Simulation summary

Q: What does PBEsol+DMFT give for tetragonal Au1 Ni5 (P4/mmm)?
A: The electronic heat capacity coefficient γ is 129.36 mJ/(mol K²).

Task: estimate the r2SCAN+rVV10 result for monoclinic zirconium trisulfide (ZrS3) (P21/m).
Answer: isochoric heat capacity (50 K) 16.8 J/(mol K), isochoric heat capacity (100 K) 46.0 J/(mol K), isochoric heat capacity (200 K) 76.8 J/(mol K), isochoric heat capacity (298 K) 88.0 J/(mol K), isochoric heat capacity (600 K) 96.4 J/(mol K) and isochoric heat capacity (1000 K) 98.4 J/(mol K)

Q: What does PBEsol+DMFT give for trigonal Mo1 S1 Se3 Ta1 (P3m1)?
A: The electronic heat capacity coefficient γ is 9.066 mJ/(mol K²).

Task: estimate the r²SCAN result for Ir2Ga3 (P-3m1).
Answer: energy above hull 86 meV/atom, cohesive energy 4.97 eV/atom, states at Fermi level 0.55 per eV per atom, unenhanced Sommerfeld coefficient 6.50 mJ/(mol K²), density 12.53 g/cm³ and formation energy with spin-orbit coupling -0.399 eV/atom

Task: estimate the r2SCAN+rVV10 result for monoclinic Mn2 Na3 Te4 (C2/c).
Answer: energy above hull 36 meV/atom, cohesive energy 3.07 eV/atom, states at Fermi level 0.10 per eV per atom, unenhanced Sommerfeld coefficient 2.16 mJ/(mol K²), density 4.36 g/cm³ and formation energy with spin-orbit coupling -0.802 eV/atom

Task: estimate the r²SCAN result for TiV2B4 (Immm).
Answer: energy above hull 22 meV/atom, cohesive energy 6.52 eV/atom, states at Fermi level 0.17 per eV per atom, unenhanced Sommerfeld coefficient 2.87 mJ/(mol K²) and density 5.22 g/cm³

Task: estimate the r²SCAN result for monoclinic Bi2 Cu3 O8 (P21/c).
Answer: energy above hull 93 meV/atom, cohesive energy 3.79 eV/atom, states at Fermi level 0.33 per eV per atom, unenhanced Sommerfeld coefficient 10.1 mJ/(mol K²), density 7.45 g/cm³ and formation energy with spin-orbit coupling -0.719 eV/atom

Task: estimate the PBEsol+DMFT result for HfCoNiSi2 (I-4m2).
Answer: electronic heat capacity coefficient γ 15.335 mJ/(mol K²)

Q: What does r²SCAN give for orthorhombic Ru5 Sc6 (Immm)?
A: The energy above hull is 67 meV/atom, the cohesive energy is 5.56 eV/atom, the states at Fermi level is 0.60 per eV per atom, the unenhanced Sommerfeld coefficient is 15.4 mJ/(mol K²) and the density is 6.62 g/cm³.

Task: estimate the r²SCAN result for CoIrAl2 (P4/mmm).
Answer: energy above hull 20 meV/atom, cohesive energy 5.55 eV/atom, states at Fermi level 0.19 per eV per atom, unenhanced Sommerfeld coefficient 1.80 mJ/(mol K²), density 10.19 g/cm³ and formation energy with spin-orbit coupling -0.782 eV/atom

Task: estimate the r²SCAN result for rhombohedral N4 P2 Zn1 (R-3).
Answer: isochoric heat capacity (50 K) 7.7 J/(mol K), isochoric heat capacity (100 K) 29.4 J/(mol K), isochoric heat capacity (200 K) 70.0 J/(mol K), isochoric heat capacity (298 K) 100.1 J/(mol K), isochoric heat capacity (600 K) 144.9 J/(mol K) and isochoric heat capacity (1000 K) 162.4 J/(mol K)

Task: estimate the r²SCAN result for hexagonal Ga1 In1 O7 Zn4 (P63/mmc).
Answer: isochoric heat capacity (50 K) 42 J/(mol K), isochoric heat capacity (100 K) 108 J/(mol K), isochoric heat capacity (200 K) 204 J/(mol K), isochoric heat capacity (298 K) 255 J/(mol K), isochoric heat capacity (600 K) 304 J/(mol K) and isochoric heat capacity (1000 K) 317 J/(mol K)

Task: estimate the r²SCAN result for BaAuSnGe2 (I4mm).
Answer: energy above hull 37 meV/atom, cohesive energy 3.78 eV/atom, states at Fermi level 0.24 per eV per atom, unenhanced Sommerfeld coefficient 2.85 mJ/(mol K²), density 8.01 g/cm³ and formation energy with spin-orbit coupling -0.501 eV/atom

Q: What does r2SCAN+rVV10 give for monoclinic Te6 Ti1 V2 (C2/m)?
A: The energy above hull is 67 meV/atom, the cohesive energy is 3.89 eV/atom, the states at Fermi level is 0.44 per eV per atom, the unenhanced Sommerfeld coefficient is 9.36 mJ/(mol K²), the density is 6.43 g/cm³ and the formation energy with spin-orbit coupling is -0.573 eV/atom.

Q: What does PBEsol+DMFT give for VW3Se6Te2 (P-6m2)?
A: The electronic heat capacity coefficient γ is 27.60 mJ/(mol K²).

Q: What does r²SCAN give for Ra3Am2O7 (I4/mmm)?
A: The energy above hull is 4 meV/atom, the cohesive energy is 5.35 eV/atom, the states at Fermi level is 0.16 per eV per atom, the unenhanced Sommerfeld coefficient is 4.6 mJ/(mol K²), the density is 9.51 g/cm³ and the formation energy with spin-orbit coupling is -3.012 eV/atom.